DFT results

| formula | space group | system | method | remark | result | measured |
|---|---|---|---|---|---|---|
| 2H-GaS | - | temp. 600 K | r²SCAN+rVV10 | - | median heat-carrier MFP 61 nm; median speed of heat-carrying phonons 2.6 km/s; median lifetime of heat-carrying phonons 18 ps | - |
| CuCo₂Sn₂ | Pmma, no. 51 | - | DFT (LDA) | - | DOS within ~0.2 eV of E_F 0.770 states/eV per atom; DOS spin polarization near E_F -6.92 %; maximum local spin moment 0.119 μB | - |
| Sc₄BS₃ | Cmmm, no. 65 | - | DFT (r2SCAN) | - | modulus of rigidity 75 GPa; E-modulus 182 GPa | - |
| ZnGa4As4S | R3m | As vacancy, site 3a at 0 0 0.95 | hybrid DFT (HSE06) | further charges may be stable | ε(3+/+) − E_v 0.22 eV; E_c − ε(3+/+) 1.21 eV; ε(+/−) − E_v 0.82 eV; E_c − ε(+/−) 0.60 eV | - |
| GeB₃ | Imma, no. 74 | - | DFT (r2SCAN) | - | elastic modulus c11 300 GPa; elastic modulus c12 49.6 GPa; elastic modulus c13 62.2 GPa; elastic modulus c22 368 GPa; elastic modulus c23 64.4 GPa; elastic modulus c33 357 GPa | - |
| alpha-Pa | - | - | DFT (r2SCAN) | - | density ρ 15.67 g/cm³; E_hull (compound itself excluded from the hull) 1 meV/atom; cohesive energy (E_coh) 6.37 eV/atom; density of states at the Fermi level 2.16 per eV per atom | density 15.4 g/cm³ (tetragonal, 298 K), cohesive energy 6.29 eV per atom (enthalpy of atomization at 298.15 K) |
| C₁₂H₁₀Br₂CdN₄S₂ | C2/c, no. 15 | - | r²SCAN+rVV10 | - | energy above the ground-state hull 236 meV/atom; cohesive energy (E_coh) 4.78 eV/atom; density ρ 2.39 g/cm³ | - |
| 4H-Ge | - | -2.4% axial strain in the [112̄0] direction | DFT-PBEsol | - | calculated band gap 0.00 eV | - |
| Ti₂MoIn | P4/mmm, no. 123 | - | DFT (r2SCAN) | - | modulus of rigidity 62.0 GPa; E-modulus 162 GPa; Poisson's ratio 0.30; density ρ 7.32 g/cm³; bulk modulus 135 GPa; universal elastic anisotropy index 0.10 | - |
| Cd2TeSe | R3m | electrons | r²SCAN with spin–orbit coupling | The undoped crystal's own electrons and holes change the coefficient by 10 μV/K or more up to 10¹⁸ per cm³ at 900 K, and the second set's often at heavier doping and lower temperature too. Those values hang on the gap, and on giving electrons and holes the same relaxation time. r2SCAN usually makes a gap too narrow. HSE06 gives these bands a gap of 0.77 eV | maximum PF/τ at 300 K 1.1 ×10¹⁰ W/(m K² s); maximum PF/τ at 600 K 3.1 ×10¹⁰ W/(m K² s); maximum PF/τ at 900 K 5.9 ×10¹⁰ W/(m K² s) | - |
| GeSiO₄ | I4̄, no. 82 | - | DFT (r2SCAN) | - | Pugh's ductility index (B/G) 1.12; speed of sound (longitudinal) 4.55 km/s; shear-wave speed c_s 2.91 km/s; Debye velocity 3.19 km/s; Debye temperature 383 K; theoretical minimum κ_L 0.94 W/(m·K) | - |
| CsH2PO4 | P21/c | - | hybrid DFT (HSE06) | - | calculated lowest direct bandgap 7.15 eV; calculated band gap with SOC 7.07 eV | - |
| rhombohedral Th₃N₄ (0001) covered by body-centered cubic W (111) | - | - | r²SCAN+rVV10 | - | shortest interfacial contact distance 1.96 angstrom; interfacial dipole energy 1.21 eV | - |
| La₂HfN₂S₂ | I4/mmm, no. 139 | - | HSE06 with spin–orbit coupling | - | undoped Seebeck coefficient at 900 K -87 uV/K | - |
| AgLi₂LaP₂ | P3̄m1, no. 164 | -3% axial strain in the [0001] direction | PET-MAD-S 1.6 (machine-learned potential) | - | energy relative to the unstrained structure 5.541 meV/atom; stress along the uniaxial loading direction (positive for tension) -3.356 GPa | - |
| BaAgSi₂P₃ | P2₁/m, no. 11 | fixed BaCuSi₂P₃ cell | DFT-PBEsol | - | minimum optical phonon frequency ω_min at the Γ point (imaginary modes negative) 51.00 cm⁻¹ | - |
| SrPt2Zn3 | P6/mmm | - | DFT (LDA) | - | DOS within ~0.2 eV of E_F 0.350 states/eV per atom | - |
| HfMn4As2 | P42/mnm | (100) surface, 3.5 Å film | PBEsol+DMFT | - | maximum dynamically screened moment of a d shell in the paramagnetic state 3.624 μB; largest instantaneous d-shell magnetic moment 3.760 μB | - |
| Os₈Al₄Ge₃Si₆ | C2/c, no. 15 | - | DFT (r2SCAN) | - | bulk modulus B_0 218 GPa | - |
| Co3AuSb12 | R-3 | - | DFT (LDA) | - | mean atomic volume 23.4 Å3/atom | - |
| Y₆Ir₂O | P2₁/c, no. 14 | - | DFT (r2SCAN) | - | modulus of rigidity 29 GPa; E-modulus 76 GPa | - |
| Cu₃PSe₃S | Cm, no. 8 | electrons | HSE06 with spin–orbit coupling | - | S (300 K, doping 1e+18 cm⁻³) -396 uV/K; S (300 K, doping 1e+19 cm⁻³) -211 uV/K; S (300 K, doping 1e+20 cm⁻³) -94 uV/K; S (300 K, doping 1e+21 cm⁻³) -35 uV/K | - |
| Sr4CdSnP2As2 | Pm | - | DFT (r2SCAN) | - | average Sn-site bond length (3 nearest neighbors) 2.716 angstrom | - |
| amorphous aluminum silicon zirconium oxide (Si/(Al+Si+Zr) = 0.26, Zr/(Al+Si+Zr) = 0.15) | - | - | r²SCAN+rVV10 | a learned potential made the glass | density ρ 3.35 g/cm³ | - |
| LuMoO₄ | C2/c, no. 15 | - | Boltzmann equation in the hybrid HSE06 | without scattering by spins | HSE06 Boltzmann-transport lattice thermal conductivity anisotropy (highest/lowest direction) at 300 K 1.31; κ_L along the lowest-κ_L direction (HSE06, 300 K) 4.42 W/(m·K); HSE06-BTE ⟨κ_l⟩ at 300 K 5.25 W/(m·K) | - |
| HfCo₅ | Cmmm, no. 65 | - | DFT (r2SCAN) | - | magnetic moment 1.16 μ_B/atom | - |
| (312̄) Bi₂MgS₄ surface | C2/m, no. 12 | top layer S, then Bi | DFT (r2SCAN) | - | calculated E_gap at the surface 1.98 eV | - |
| AgInTeS | Cc | - | r²SCAN+rVV10 and r²SCAN | - | frequency ω of the strongest infrared-active mode 300 cm⁻¹; highest infrared intensity among the vibrational modes 258 km/mol; total infrared intensity 906 km/mol; wavenumber of the highest-lying longitudinal polar phonon 325 cm⁻¹ | - |
| double perovskite Sr₂SmSbO₆ | - | temp. 300 K | DFT (r2SCAN) | - | lattice thermal conductivity along the a axis within a single 100 nm grain 2.2 W/(m·K); b-axis κ_ph within one 100 nm crystallite 2.2 W/(m·K); grain-interior phonon thermal conductivity parallel to c at 100 nm grain size 2.1 W/(m·K) | - |
| MgCdSn₂As₄ | I4̄, no. 82 | - | PET-OMat-S (machine-learned potential) | - | G_VRH 21.09 GPa; modulus of elasticity (Hill average) 54.71 GPa; c11 62.75 GPa; c12 35.87 GPa; c13 36.31 GPa; c33 61.63 GPa | - |
| HfCuGeAs | P4/nmm, no. 129 | - | DFT (r2SCAN) | - | optical reflectivity R at 450 nm 48 %; optical reflectivity R at 550 nm 48 %; optical reflectivity R at 633 nm 46 %; optical reflectivity R at 650 nm 47 % | - |
| (001) Ti₂WCu₄Al surface | P2₁/m, no. 11 | t_film = 11.3 Å | hybrid DFT (HSE06) | - | calculated band gap 0.00 eV | - |